Simulation summary

| crystal | space group | case | functional | remark | result |
|---|---|---|---|---|---|
| TiSe/4H-SiC(0001) stack | - | - | r²SCAN with HSE06 band edges | this method failed its lab check | Schottky barrier height for electrons 0.44 eV; Schottky barrier height for holes 2.70 eV |
| SrPtBi | P-6m2, hexagonal | - | r²SCAN+rVV10 | - | N(EF) 0.44 per eV per atom |
| valentinite (antimony trioxide) | - | electron carriers | r²SCAN+SOC | - | thermopower at 600 K for a doping level of 1e+18 cm⁻³ -574 μV K⁻¹; thermopower at 600 K for a doping level of 1e+19 cm⁻³ -376 μV K⁻¹; thermopower at 600 K for a doping level of 1e+20 cm⁻³ -190 μV K⁻¹; thermopower at 600 K for a doping level of 1e+21 cm⁻³ -66 μV K⁻¹ |
| Sr2(CN2)F2 | P-3m1, trigonal | p-type conduction | HSE06+SOC | The holes are so heavy that they may hop rather than move in bands, which the calculation assumes | thermopower at 600 K for a doping level of 1e+18 cm⁻³ 895 μV K⁻¹; thermopower at 600 K for a doping level of 1e+19 cm⁻³ 697 μV K⁻¹; thermopower at 600 K for a doping level of 1e+20 cm⁻³ 498 μV K⁻¹; thermopower at 600 K for a doping level of 1e+21 cm⁻³ 299 μV K⁻¹ |